Calculated properties

formula	space group	case	method	remark	result
Ag3Cu3P2S8	P1	F on S's site, site 1a at 0.4 0.5 0.78	r2SCAN with HSE06 band edges	-	transition level ε(+/-) measured from the VBM 1.25 eV; transition level ε(+/-) measured down from the CBM 1.08 eV
V2O3(SeO3)2	P21/c	interstitial O	DD-RSH-CAM	-	transition level ε(4+/3+) measured from the VBM 0.09 eV; transition level ε(4+/3+) measured down from the CBM 4.57 eV; transition level ε(+/0) measured from the VBM 1.29 eV; donor ionization energy (+/0) 3.37 eV
BaSrAg2Te2F2	P4mm	Li on Sr's site	DD-RSH-CAM	-	acceptor ionization energy (0/-) 0.07 eV; transition level ε(0/-) measured down from the CBM 2.80 eV
wurtzite BeO	P63mc	Li on Be's site	r2SCAN	-	transition level ε(+/0) measured from the VBM -0.18 eV; acceptor ionization energy (0/-) 0.36 eV
amorphous HfO2	-	O vacancy, mean over sites	HSE06	this method failed its lab check; a learned potential made the glass	transition level ε(2+/+) measured from the VBM 4.46 eV; transition level ε(2+/+) measured down from the CBM 1.15 eV; transition level ε(+/0) measured from the VBM 4.19 eV; donor ionization energy (+/0) 1.43 eV; acceptor ionization energy (0/-) 4.97 eV; transition level ε(0/-) measured down from the CBM 0.65 eV
BeZnGe2As4	I-42m	V_Be center	r2SCAN with HSE06 band edges	further charges may be stable	acceptor ionization energy (0/-) 0.15 eV; transition level ε(0/-) measured down from the CBM 0.31 eV
4H-SiC	P63mc	Ti on Si's site next to interstitial N	HSE06	Ti_Si–N_i can rearrange into a lower defect	transition level ε(2+/+) measured from the VBM 0.38 eV; transition level ε(2+/+) measured down from the CBM 2.76 eV; transition level ε(+/0) measured from the VBM 0.59 eV; donor ionization energy (+/0) 2.55 eV; acceptor ionization energy (0/-) 1.42 eV; transition level ε(0/-) measured down from the CBM 1.72 eV
Ba2YGaTe5	Cmc2_1	H_i center	r2SCAN+rVV10 with HSE06 band edges	further charges may be stable	transition level ε(+/-) measured from the VBM 0.99 eV; transition level ε(+/-) measured down from the CBM 0.09 eV
Hf3SnO8	P2	N_O center, reduced coordinates (0.23, 0.92, 0.33), position 2e	r2SCAN with HSE06 band edges	-	transition level ε(+/0) measured from the VBM 1.32 eV; donor ionization energy (+/0) 4.19 eV; acceptor ionization energy (0/-) 2.51 eV; transition level ε(0/-) measured down from the CBM 3.00 eV
Bi10Mo3O24	C2	V_Mo center, 4c (0.13, 0.96, 0.93)	r2SCAN with HSE06 band edges	further charges may be stable; From another starting structure this defect rearranged the whole cell, so a lower form exists, its energies are upper limits, and its levels may be wrong	transition level ε(3-/6-) measured from the VBM 2.09 eV; transition level ε(3-/6-) measured down from the CBM 1.72 eV
Bi$_{3}$Al$_{5}$O$_{12}$ (bismuth aluminum oxide)	Ia$\bar{3}$d, No. 230	Al on the Bi site	DD-RSH-CAM	further charges may be stable	transition level ε(0/2-) measured from the VBM 3.92 eV; transition level ε(0/2-) measured down from the CBM 1.27 eV
CaIn2S4	Cccm	Li_Ca center	DD-RSH-CAM	further charges may be stable	acceptor ionization energy (0/-) 0.56 eV; transition level ε(0/-) measured down from the CBM 3.03 eV
AcBi3S6	P2_1/m	Sn_Bi center, reduced coordinates (0.06, 0.25, 0.16), position 2e	r2SCAN+rVV10 with HSE06 band edges	further charges may be stable	transition level ε(+/-) measured from the VBM 1.14 eV; transition level ε(+/-) measured down from the CBM 0.90 eV
zinc-blende Ge0.5Si0.5	F-43m	P_Ge center	HSE06	further charges may be stable	transition level ε(+/0) measured from the VBM 1.08 eV; donor ionization energy (+/0) 0.02 eV
BiCuW2O8	P-1	V_O center, 2i site at (0.5, 0.73, 0.92)	r2SCAN with HSE06 band edges	-	transition level ε(-/2-) measured from the VBM 1.75 eV; transition level ε(-/2-) measured down from the CBM 0.60 eV
Ag2GeS3	Cmc21	Sb on Ge's site	r2SCAN with HSE06 band edges	-	transition level ε(+/0) measured from the VBM 0.63 eV; donor ionization energy (+/0) 1.01 eV; acceptor ionization energy (0/-) 1.00 eV; transition level ε(0/-) measured down from the CBM 0.63 eV
Ba3(BO3)As	P63/mmc	F on O's site	HSE06	-	transition level ε(+/-) measured from the VBM 2.04 eV; transition level ε(+/-) measured down from the CBM 0.26 eV
Sr2RhSbO6	P2_1/c	Rh_Sr center	HSE06	-	transition level ε(+/0) measured from the VBM 1.18 eV; donor ionization energy (+/0) 0.85 eV
CdSnAsP	I2_12_12_1	Sn_Cd center	HSE06	further charges may be stable	transition level ε(2+/+) measured from the VBM 0.73 eV; transition level ε(2+/+) measured down from the CBM 0.02 eV; transition level ε(+/0) measured from the VBM 0.75 eV; donor ionization energy (+/0) 0.00 eV
BiSb3Te6	Cm	Sb_i center	r2SCAN+rVV10 with HSE06 band edges	further charges may be stable	transition level ε(3+/0) measured from the VBM 0.46 eV; transition level ε(3+/0) measured down from the CBM 0.06 eV
Li4P2S6	P-3m1	N on S's site, site 6i at 0.44 0.56 0.75	HSE06	-	transition level ε(+/0) measured from the VBM 0.36 eV; donor ionization energy (+/0) 3.36 eV; acceptor ionization energy (0/-) 0.58 eV; transition level ε(0/-) measured down from the CBM 3.14 eV
Ba2CaWO6	I4/m	V on W's site	r2SCAN with HSE06 band edges	further charges may be stable	transition level ε(+/-) measured from the VBM 1.42 eV; transition level ε(+/-) measured down from the CBM 2.91 eV; transition level ε(-/2-) measured from the VBM 3.74 eV; transition level ε(-/2-) measured down from the CBM 0.59 eV
Ca2ZrTiSi2O10	P-1	Al_Ti center	HSE06	-	transition level ε(+/0) measured from the VBM 1.18 eV; donor ionization energy (+/0) 3.83 eV; acceptor ionization energy (0/-) 1.30 eV; transition level ε(0/-) measured down from the CBM 3.72 eV
Ag2InGaSe4	I-4	N_Se center	DD-RSH-CAM	-	acceptor ionization energy (0/-) 0.46 eV; transition level ε(0/-) measured down from the CBM 1.14 eV